Q: What does r2SCAN+U give for CuMn2Cl6 [C2/m]?
A: The max. atomic moment is 4.40 μB, the μ_0M is 0.55 T, the magnitude of the spin polarization at the Fermi level is 100 % and the energy of the lowest non-ferromagnetic order relative to the ferromagnetic state is 39 meV per magnetic atom.

Q: What does DFT-PBE give for TaTiCo6 [P-6m2]?
A: The DOS within ~0.2 eV of E_F is 1.212 states/eV per atom.

Task: estimate the derived from G₀W₀@r2SCAN result for NaAg2HS2 [P3m1] (start: r²SCAN).
Answer: theoretical G0W0 bandgap mismatch relative to a target of 1.7 eV 0.23 eV

Q: What does r2SCAN+U give for V7O12 [P-1]?
A: The max. atomic moment is 1.48 μB, the μ_0M is 0.67 T and the energy of the lowest non-ferromagnetic order relative to the ferromagnetic state is 24.8 meV per magnetic atom.

Task: estimate the DFT-HSE06 result for β-Na3SbS4.
Answer: theoretical E_g 3.1 eV

Q: What does PBE+D3(BJ) give for a 2D sheet of InGaS2 (2L, θ = 180°, S atop S)?
A: The interlayer binding energy of the bilayer is 0.189 J m-2.

Q: What does r2SCAN, of the electrons alone, at long wavelengths give for Sr2ScTaO6 [P21/c]?
A: The optical index n is 2.072 and the optical anisotropy Δn is 0.008.

Task: estimate the r2SCAN+rVV10 with independent particles and r2SCAN+rVV10's gap result for ZnIn2Te4 [I-4].
Answer: ε_∞ (IPA) 9.31 and variation of the optical absorption onset with polarisation 0.08 eV

Q: What does r2SCAN+U give for Ba3Fe2O6 [Imm2]?
A: The D_calc is 5.98 g/cm^3 and the ΔE vs. competing phases is 66 meV per atom.

Q: What does DFT-r2SCAN give for Mg3Pd2AuH3 [P4/mmm]?
A: The net spin moment is 0.0 Bohr magnetons per atom.

Q: What does DFT-HSE06 give for Pt5S2Br6 [Immm]?
A: The theoretical minimum direct energy gap is 1.81 eV.

Q: What does r2SCAN+rVV10 give for Mo2SiS6 [Aem2]?
A: The V/N is 23 Å3/atom.

Q: What does DFT-r2SCAN give for η-Ta2N3 [Pnma]?
A: The D_calc is 13.49 g/cm^3, the ΔE vs. competing phases is 55 meV per atom, the E_coh per atom is 7.29 eV per atom and the density of states at the Fermi level is 0.26 per eV per atom.

Task: estimate the r2SCAN+U+rVV10 result for NaNiPO4·H2O [Pmn21].
Answer: D_calc 3.34 g/cm^3 and ΔE vs. competing phases 1 meV per atom

Q: What does DFT-r2SCAN give for Fe3Zn [Cmmm] (remark: the magnetic order is undecided)?
A: The net spin moment is 0.0 Bohr magnetons per atom.

Q: What does r2SCAN+U+rVV10 give for KFeF4 [Pnma]?
A: The D_calc is 3.22 g/cm^3 and the ΔE vs. competing phases is -8 meV per atom.

Task: estimate the isotropic Eliashberg theory in PBEsol result for Pb2InSnTe4 [R-3m].
Answer: isotropic Migdal–Eliashberg critical temperature 2.9 K

Task: estimate the r2SCAN+U result for Mo2O3 [Ia-3].
Answer: formation energy -1.8 eV per atom

Q: What does DFT-r2SCAN give for Na2Sb(AsF6)F6 [R-3]?
A: The D_calc is 3.41 g/cm^3, the ΔE vs. competing phases is 0 meV per atom and the E_coh per atom is 3.79 eV per atom.

Q: What does DFT-r2SCAN give for Ti2TcAl [Fm-3m]?
A: The shear modulus is 71 GPa and the E-modulus is 188 GPa.

Task: estimate the VASP (PBEsol) result for SiC (polytype 4H, dopant Sc, dopant concentration 10^17/cm³, growth temp. 1700 °C, anion share 1) (remark: in holes, at the solubility limit).
Answer: log10 of the doping limit per cubic centimeter 15.20

Q: What does B3LYP give for cubic BaF2 [Fm-3m] (-3% (111) biaxial strain)?
A: The theoretical E_g (direct) is 9.359 eV.
As measured, unstrained BaF2 (fluorite, Fm-3m) has a smallest direct gap of 11.0 eV (single crystal, Γ15-Γ1 interband transition, above exciton peak, reflection spectra).

Task: estimate the DFT-HSE06 result for Ba2PbHfO6 [R-3].
Answer: theoretical E_g 4.0 eV

Q: What does DFT-PBEsol give for altaite (PbTe) (+1.5% (001) biaxial strain)?
A: The theoretical E_g (direct) is 0.698 eV.
Experimentally, unstrained PbTe (rocksalt, Fm-3m) has a smallest direct gap of 0.32 eV (300 K, direct).